Computed values

Formula & Symmetry & Method & Thermal expansion at 300 K (a) [ppm/K] & Thermal expansion at 300 K (b) [ppm/K] & Thermal expansion at 300 K (c) [ppm/K] & observed \\
\hline
ferroelectric lithium tantalate & - & r²SCAN & 15.8 & 15.8 & 2.5 & linear thermal expansion coefficient = 16.1 10⁻⁶/K (single crystal, in the basal plane, 298 K), linear thermal expansion coefficient = 4.1 10⁻⁶/K (single crystal, along c) \\
iron trigallide & P4$_{2}$/mnm, tetragonal & r²SCAN & 9.5 & 9.5 & 7.3 & - \\